Computed values

PBE gives MnRbF4 (R-3, #148) a cell volume V (hexagonal axes, Z = 9) of 963.4 Å³.
PBEsol predicts that Pb2AsTaO6 (Pmm2, #25) has a cell volume V (10 atoms) of 143.0 Å³.
r2SCAN+rVV10 gives CrNa2As (Cmcm, #63) a cell volume V of 358.9 Å³ and a number of formula units Z of 4.
optB88-vdW predicts that RbScSe2O6 (P63mc, #186) has a cell volume V (Z = 2) of 329.8 Å³ and a volume per atom of 16.49 Å³.
r2SCAN+rVV10 gives Nb2O5 (C2/m, #12) a cell volume V (14 atoms) of 182.6 Å³ and a volume per atom of 13.04 Å³.
MACE-MPA-0 (machine-learned potential) predicts that Sn2InN (P63/mmc, #194) has a cell volume V of 174.2 Å³, a number of atoms in the cell of 8 and a volume per atom of 21.78 Å³.
MS-PBEl predicts that BaSrSn (F-43m) has a cell volume V of 568.6 Å³ and a number of formula units Z of 4.
r2SCAN predicts that HfLiCsBr4Cl2 (C2, #5) has a cell volume V of 645.0 Å³, a number of atoms in the cell of 18 and a volume per atom of 35.83 Å³.
r2SCAN+rVV10 gives Ni5GeS2 (I4/mmm, #139) a cell volume V of 214.1 Å³ and a number of formula units Z of 2.
r2SCANh predicts that cubic WNa2O4 has a cell volume V (56 atoms) of 747.6 Å³.
r2SCAN+SOC predicts that chalcopyrite ZnSiP2 (I-42d, #122) has a cell volume V of 302.6 Å³ and a number of atoms in the cell of 16.
PBEsol gives Pb4SeSTe2 (P4/mmm) a cell volume V of 241.7 Å³ and a number of formula units Z of 1.
PBE+U gives Na3Li2FeO4 (Pmn21) a cell volume V of 244.4 Å³, a number of atoms in the cell of 20 and a volume per atom of 12.22 Å³.
r2SCAN+rVV10 predicts that Na2K3I5 (Immm, #71) has a cell volume V (20 atoms) of 778.2 Å³.
PBEsol gives GaInNi4Ti6 (I4/mmm, #139) a cell volume V (24 atoms) of 345.2 Å³ and a volume per atom of 14.38 Å³.
r2SCAN+U predicts that rutile MnF2 has a cell volume V (Z = 2) of 79.26 Å³.